Simulation summary

| compound | symmetry | theory | remark | total spin moment per formula unit [μB] |
|---|---|---|---|---|
| EuAg2Si2 | I4/mmm | DFT-r2SCAN | other calculations of this phase find no net moment | 6.79 |
| K₃OCl | Pnma | r2SCAN+rVV10 | - | 0.00 |
| Hg₁₁Te₁₂ | P4̄2m | r2SCAN+rVV10 | - | 0.00 |
| Sr2CaTeO6 | R-3 | DFT-PBEsol | - | 0.00 |
| CaIn2Te4 | I422 | r2SCAN+rVV10 | - | 0.00 |
| CuHgZnAlS₄ | I4̄ | r2SCAN+rVV10 | - | 0.00 |
| Lu₃NbO₇ | Cm | DFT-r2SCAN | - | 0.00 |
| ZnNbF6 | P63/mmc | DFT-r2SCAN | - | 0.00 |
| LaCrC₂ | Amm2 | DFT-r2SCAN | - | 0.00 |
| Li₂HfN₂ | P6₃/mmc | DFT-r2SCAN | - | 0.00 |
| CdZnInOF₅ | Cmmm | r2SCAN+rVV10 | - | 0.00 |
| FePt₂Ni₉ | P4/mmm | WC | - | 9.22 |
| ZnMnO₂ | P4mm | rev-vdW-DF2 | another spin order may be lower | 3.74 |
| CrNi₉Sb₂ | P4/mmm | DFT-r2SCAN | - | 3.50 |
| RuMnTe4 | P2/m | DFT (LDA) | other calculations of this phase find no net moment | 2.90 |
| BiCl₃ (bismuth chloride) | P6₃/m | optB86b-vdW | - | 0.00 |
| Pd₃Ni₃Cd₂ | Pmmm | DFT-r2SCAN | another spin order may be lower | 2.47 |
| Cs₂MnS₂ | Ibam | r2SCANh | other calculations of this phase find no net moment | 5.0 |
| TaS₂ (tantalum disulfide) | P6̄m2 | r2SCAN+rVV10 | the magnetic order is undecided | 0.67 |
| HfCrSb2 | P-3m1 | DFT (LDA) | - | 0.00 |
| BaBi2NiO6 | P21 | r2SCAN+U | - | 0.00 |
| CsTl₂O₂F₃ | R3̄m | r2SCAN+rVV10 | - | 0.00 |
| ilmenite-type TiSnO₃ | R3̄ | r2SCAN+rVV10 | - | 0.00 |
| IrZnAs | C2/m | DFT-r2SCAN | - | 0.00 |